K2NiF4-type Ba2RuO4 (I4/mmm), (001) surface, ending in O over Ba / r2SCAN / local moment on the ruthenium atoms nearest the surface: 1.15 μ_B
triclinic GeVTe3 (No. 2), (01-2) face, Te termination above Ge / r2SCAN+rVV10 / local moment on the vanadium atoms nearest the surface: 1.58 μ_B